{"formula": "Y4C7", "sg": "P21/c", "case": "free holes", "xc": "r²SCAN with spin–orbit coupling", "remark": "The undoped crystal's own electrons and holes change the coefficient by 10 μV/K or more up to 10¹⁹ per cm³ at 300 K, up to 10²⁰ at 600 K and up to 10²⁰ at 900 K, and the second set's often at heavier doping and lower temperature too. Those values, of which some even have their sign reversed, hang on the gap, and on giving electrons and holes the same relaxation time. r2SCAN usually makes a gap too narrow. HSE06 gives these bands a gap of 0.33 eV", "thermoelectric power (TEP) at 600 K with doping of 1e+18 per cubic centimetre [μV K⁻¹]": -38, "thermoelectric power (TEP) at 600 K with doping of 1e+19 per cubic centimetre [μV K⁻¹]": 13, "thermoelectric power (TEP) at 600 K with doping of 1e+20 per cubic centimetre [μV K⁻¹]": 139, "thermoelectric power (TEP) at 600 K with doping of 1e+21 per cubic centimetre [μV K⁻¹]": 71}
{"formula": "Sr2InGaS5", "sg": "Cmc21", "case": "conduction-band electrons", "xc": "r²SCAN with spin–orbit coupling", "thermoelectric power (TEP) at 600 K with doping of 1e+18 per cubic centimetre [μV K⁻¹]": -546, "thermoelectric power (TEP) at 600 K with doping of 1e+19 per cubic centimetre [μV K⁻¹]": -350, "thermoelectric power (TEP) at 600 K with doping of 1e+20 per cubic centimetre [μV K⁻¹]": -172, "thermoelectric power (TEP) at 600 K with doping of 1e+21 per cubic centimetre [μV K⁻¹]": -61}
{"formula": "ScGaO3", "sg": "P63cm", "case": "free holes", "xc": "HSE06 with spin–orbit coupling", "thermoelectric power (TEP) at 600 K with doping of 1e+18 per cubic centimetre [μV K⁻¹]": 826, "thermoelectric power (TEP) at 600 K with doping of 1e+19 per cubic centimetre [μV K⁻¹]": 627, "thermoelectric power (TEP) at 600 K with doping of 1e+20 per cubic centimetre [μV K⁻¹]": 429, "thermoelectric power (TEP) at 600 K with doping of 1e+21 per cubic centimetre [μV K⁻¹]": 232}
{"formula": "KHoS2", "sg": "R-3m", "case": "free holes", "xc": "DFT-HSE06", "thermoelectric power (TEP) at 600 K with doping of 1e+18 per cubic centimetre [μV K⁻¹]": 650, "thermoelectric power (TEP) at 600 K with doping of 1e+19 per cubic centimetre [μV K⁻¹]": 452, "thermoelectric power (TEP) at 600 K with doping of 1e+20 per cubic centimetre [μV K⁻¹]": 258, "thermoelectric power (TEP) at 600 K with doping of 1e+21 per cubic centimetre [μV K⁻¹]": 94}
{"formula": "AgZn2AlTe4", "sg": "I-42m", "case": "free holes", "xc": "HSE06 with spin–orbit coupling", "thermoelectric power (TEP) at 600 K with doping of 1e+18 per cubic centimetre [μV K⁻¹]": 560, "thermoelectric power (TEP) at 600 K with doping of 1e+19 per cubic centimetre [μV K⁻¹]": 364, "thermoelectric power (TEP) at 600 K with doping of 1e+20 per cubic centimetre [μV K⁻¹]": 184, "thermoelectric power (TEP) at 600 K with doping of 1e+21 per cubic centimetre [μV K⁻¹]": 65}
{"formula": "SnBrCl", "sg": "Pnma", "case": "conduction-band electrons", "xc": "HSE06 with spin–orbit coupling", "thermoelectric power (TEP) at 600 K with doping of 1e+18 per cubic centimetre [μV K⁻¹]": -627, "thermoelectric power (TEP) at 600 K with doping of 1e+19 per cubic centimetre [μV K⁻¹]": -429, "thermoelectric power (TEP) at 600 K with doping of 1e+20 per cubic centimetre [μV K⁻¹]": -233, "thermoelectric power (TEP) at 600 K with doping of 1e+21 per cubic centimetre [μV K⁻¹]": -65}
{"formula": "forsterite (Mg2SiO4)", "sg": "Pnma", "case": "free holes", "xc": "HSE06 with spin–orbit coupling", "thermoelectric power (TEP) at 600 K with doping of 1e+18 per cubic centimetre [μV K⁻¹]": 700, "thermoelectric power (TEP) at 600 K with doping of 1e+19 per cubic centimetre [μV K⁻¹]": 502, "thermoelectric power (TEP) at 600 K with doping of 1e+20 per cubic centimetre [μV K⁻¹]": 306, "thermoelectric power (TEP) at 600 K with doping of 1e+21 per cubic centimetre [μV K⁻¹]": 126}
{"formula": "Sr2C3", "sg": "Fdd2", "case": "electrons", "xc": "r²SCAN with spin–orbit coupling", "remark": "The undoped crystal's own electrons and holes change the coefficient by 10 μV/K or more up to 10¹⁸ per cm³ at 900 K, and the second set's often at heavier doping and lower temperature too. Those values hang on the gap, and on giving electrons and holes the same relaxation time. r2SCAN usually makes a gap too narrow. HSE06 gives these bands a gap of 1.70 eV", "thermoelectric power (TEP) at 600 K with doping of 1e+18 per cubic centimetre [μV K⁻¹]": -718, "thermoelectric power (TEP) at 600 K with doping of 1e+19 per cubic centimetre [μV K⁻¹]": -520, "thermoelectric power (TEP) at 600 K with doping of 1e+20 per cubic centimetre [μV K⁻¹]": -322, "thermoelectric power (TEP) at 600 K with doping of 1e+21 per cubic centimetre [μV K⁻¹]": -130}
{"formula": "BaLaAgTe2Se", "sg": "Cmcm", "case": "conduction-band electrons", "xc": "r²SCAN with spin–orbit coupling", "thermoelectric power (TEP) at 600 K with doping of 1e+18 per cubic centimetre [μV K⁻¹]": -527, "thermoelectric power (TEP) at 600 K with doping of 1e+19 per cubic centimetre [μV K⁻¹]": -331, "thermoelectric power (TEP) at 600 K with doping of 1e+20 per cubic centimetre [μV K⁻¹]": -151, "thermoelectric power (TEP) at 600 K with doping of 1e+21 per cubic centimetre [μV K⁻¹]": -44}
{"formula": "Li2BaMg2Si2", "sg": "R-3m", "case": "conduction-band electrons", "xc": "HSE06 with spin–orbit coupling", "thermoelectric power (TEP) at 600 K with doping of 1e+18 per cubic centimetre [μV K⁻¹]": -38, "thermoelectric power (TEP) at 600 K with doping of 1e+19 per cubic centimetre [μV K⁻¹]": -53, "thermoelectric power (TEP) at 600 K with doping of 1e+20 per cubic centimetre [μV K⁻¹]": -129, "thermoelectric power (TEP) at 600 K with doping of 1e+21 per cubic centimetre [μV K⁻¹]": -56}
{"formula": "LaGaTiO5", "sg": "C2/c", "case": "holes", "xc": "r²SCAN with spin–orbit coupling", "thermoelectric power (TEP) at 600 K with doping of 1e+18 per cubic centimetre [μV K⁻¹]": 784, "thermoelectric power (TEP) at 600 K with doping of 1e+19 per cubic centimetre [μV K⁻¹]": 585, "thermoelectric power (TEP) at 600 K with doping of 1e+20 per cubic centimetre [μV K⁻¹]": 388, "thermoelectric power (TEP) at 600 K with doping of 1e+21 per cubic centimetre [μV K⁻¹]": 196}
{"formula": "LiYW2O8", "sg": "P2/c", "case": "conduction-band electrons", "xc": "HSE06 with spin–orbit coupling", "remark": "The electrons are so heavy that they may hop rather than move in bands, which the calculation assumes", "thermoelectric power (TEP) at 600 K with doping of 1e+18 per cubic centimetre [μV K⁻¹]": -778, "thermoelectric power (TEP) at 600 K with doping of 1e+19 per cubic centimetre [μV K⁻¹]": -580, "thermoelectric power (TEP) at 600 K with doping of 1e+20 per cubic centimetre [μV K⁻¹]": -382, "thermoelectric power (TEP) at 600 K with doping of 1e+21 per cubic centimetre [μV K⁻¹]": -186}
{"formula": "Ba3SbBO3", "sg": "P63/mmc", "case": "free holes", "xc": "r²SCAN with spin–orbit coupling", "thermoelectric power (TEP) at 600 K with doping of 1e+18 per cubic centimetre [μV K⁻¹]": 692, "thermoelectric power (TEP) at 600 K with doping of 1e+19 per cubic centimetre [μV K⁻¹]": 494, "thermoelectric power (TEP) at 600 K with doping of 1e+20 per cubic centimetre [μV K⁻¹]": 295, "thermoelectric power (TEP) at 600 K with doping of 1e+21 per cubic centimetre [μV K⁻¹]": 92}
{"formula": "K4PbF6", "sg": "R-3c", "case": "free holes", "xc": "HSE06 with spin–orbit coupling", "remark": "The holes are so heavy that they may hop rather than move in bands, which the calculation assumes", "thermoelectric power (TEP) at 600 K with doping of 1e+18 per cubic centimetre [μV K⁻¹]": 796, "thermoelectric power (TEP) at 600 K with doping of 1e+19 per cubic centimetre [μV K⁻¹]": 598, "thermoelectric power (TEP) at 600 K with doping of 1e+20 per cubic centimetre [μV K⁻¹]": 399, "thermoelectric power (TEP) at 600 K with doping of 1e+21 per cubic centimetre [μV K⁻¹]": 199}
{"formula": "Y2Ti2O7", "sg": "Cmc21", "case": "conduction-band electrons", "xc": "HSE06 with spin–orbit coupling", "thermoelectric power (TEP) at 600 K with doping of 1e+18 per cubic centimetre [μV K⁻¹]": -764, "thermoelectric power (TEP) at 600 K with doping of 1e+19 per cubic centimetre [μV K⁻¹]": -566, "thermoelectric power (TEP) at 600 K with doping of 1e+20 per cubic centimetre [μV K⁻¹]": -367, "thermoelectric power (TEP) at 600 K with doping of 1e+21 per cubic centimetre [μV K⁻¹]": -164}
{"formula": "RbLi2(NH2)3", "sg": "Cmcm", "case": "free holes", "xc": "HSE06 with spin–orbit coupling", "thermoelectric power (TEP) at 600 K with doping of 1e+18 per cubic centimetre [μV K⁻¹]": 719, "thermoelectric power (TEP) at 600 K with doping of 1e+19 per cubic centimetre [μV K⁻¹]": 521, "thermoelectric power (TEP) at 600 K with doping of 1e+20 per cubic centimetre [μV K⁻¹]": 323, "thermoelectric power (TEP) at 600 K with doping of 1e+21 per cubic centimetre [μV K⁻¹]": 130}
{"formula": "SrTeO3", "sg": "P21/c", "case": "conduction-band electrons", "xc": "HSE06 with spin–orbit coupling", "thermoelectric power (TEP) at 600 K with doping of 1e+18 per cubic centimetre [μV K⁻¹]": -642, "thermoelectric power (TEP) at 600 K with doping of 1e+19 per cubic centimetre [μV K⁻¹]": -444, "thermoelectric power (TEP) at 600 K with doping of 1e+20 per cubic centimetre [μV K⁻¹]": -249, "thermoelectric power (TEP) at 600 K with doping of 1e+21 per cubic centimetre [μV K⁻¹]": -83}
{"formula": "Bi2(SO4)3", "sg": "R-3", "case": "free holes", "xc": "HSE06 with spin–orbit coupling", "remark": "The holes are so heavy that they may hop rather than move in bands, which the calculation assumes", "thermoelectric power (TEP) at 600 K with doping of 1e+18 per cubic centimetre [μV K⁻¹]": 814, "thermoelectric power (TEP) at 600 K with doping of 1e+19 per cubic centimetre [μV K⁻¹]": 615, "thermoelectric power (TEP) at 600 K with doping of 1e+20 per cubic centimetre [μV K⁻¹]": 416, "thermoelectric power (TEP) at 600 K with doping of 1e+21 per cubic centimetre [μV K⁻¹]": 214}
{"formula": "C2H10Li2N2O8S2", "sg": "C2/c", "case": "conduction-band electrons", "xc": "r²SCAN with spin–orbit coupling", "thermoelectric power (TEP) at 600 K with doping of 1e+18 per cubic centimetre [μV K⁻¹]": -598, "thermoelectric power (TEP) at 600 K with doping of 1e+19 per cubic centimetre [μV K⁻¹]": -400, "thermoelectric power (TEP) at 600 K with doping of 1e+20 per cubic centimetre [μV K⁻¹]": -206, "thermoelectric power (TEP) at 600 K with doping of 1e+21 per cubic centimetre [μV K⁻¹]": -55}
{"formula": "GeAs4Te7", "sg": "P-3m1", "case": "free holes", "xc": "r²SCAN with spin–orbit coupling", "remark": "The undoped crystal's own electrons and holes change the coefficient by 10 μV/K or more up to 10¹⁸ per cm³ at 300 K, up to 10¹⁹ at 600 K and up to 10²⁰ at 900 K, and the second set's often at heavier doping and lower temperature too. Those values, of which some even have their sign reversed, hang on the gap, and on giving electrons and holes the same relaxation time. r2SCAN usually makes a gap too narrow", "thermoelectric power (TEP) at 600 K with doping of 1e+19 per cubic centimetre [μV K⁻¹]": 170, "thermoelectric power (TEP) at 600 K with doping of 1e+20 per cubic centimetre [μV K⁻¹]": 172, "thermoelectric power (TEP) at 600 K with doping of 1e+21 per cubic centimetre [μV K⁻¹]": 38}
{"formula": "Ag3Bi3TiS8", "sg": "R-3m", "case": "holes", "xc": "r²SCAN with spin–orbit coupling", "remark": "The undoped crystal's own electrons and holes change the coefficient by 10 μV/K or more up to 10¹⁸ per cm³ at 600 K and up to 10¹⁹ at 900 K, and the second set's often at heavier doping and lower temperature too. Those values hang on the gap, and on giving electrons and holes the same relaxation time. r2SCAN usually makes a gap too narrow. HSE06 gives these bands a gap of 0.89 eV", "thermoelectric power (TEP) at 600 K with doping of 1e+18 per cubic centimetre [μV K⁻¹]": 422, "thermoelectric power (TEP) at 600 K with doping of 1e+19 per cubic centimetre [μV K⁻¹]": 353, "thermoelectric power (TEP) at 600 K with doping of 1e+20 per cubic centimetre [μV K⁻¹]": 180, "thermoelectric power (TEP) at 600 K with doping of 1e+21 per cubic centimetre [μV K⁻¹]": 63}
{"formula": "Li2GeF6", "sg": "P42/mnm", "case": "conduction-band electrons", "xc": "r²SCAN with spin–orbit coupling", "thermoelectric power (TEP) at 600 K with doping of 1e+18 per cubic centimetre [μV K⁻¹]": -561, "thermoelectric power (TEP) at 600 K with doping of 1e+19 per cubic centimetre [μV K⁻¹]": -364, "thermoelectric power (TEP) at 600 K with doping of 1e+20 per cubic centimetre [μV K⁻¹]": -178, "thermoelectric power (TEP) at 600 K with doping of 1e+21 per cubic centimetre [μV K⁻¹]": -49}
{"formula": "Bi4GeTe6S", "sg": "P-3m1", "case": "conduction-band electrons", "xc": "r²SCAN with spin–orbit coupling", "remark": "The undoped crystal's own electrons and holes change the coefficient by 10 μV/K or more up to 10¹⁹ per cm³ at 300 K, up to 10¹⁹ at 600 K and up to 10²⁰ at 900 K, and the second set's often at heavier doping and lower temperature too. Those values hang on the gap, and on giving electrons and holes the same relaxation time. r2SCAN can close a real gap. HSE06 gives these bands a gap of 0.06 eV", "thermoelectric power (TEP) at 600 K with doping of 1e+19 per cubic centimetre [μV K⁻¹]": -67, "thermoelectric power (TEP) at 600 K with doping of 1e+20 per cubic centimetre [μV K⁻¹]": -93}
{"formula": "CuScTe2", "sg": "R3m", "case": "conduction-band electrons", "xc": "HSE06 with spin–orbit coupling", "thermoelectric power (TEP) at 600 K with doping of 1e+18 per cubic centimetre [μV K⁻¹]": -114, "thermoelectric power (TEP) at 600 K with doping of 1e+19 per cubic centimetre [μV K⁻¹]": -430, "thermoelectric power (TEP) at 600 K with doping of 1e+20 per cubic centimetre [μV K⁻¹]": -261, "thermoelectric power (TEP) at 600 K with doping of 1e+21 per cubic centimetre [μV K⁻¹]": -98}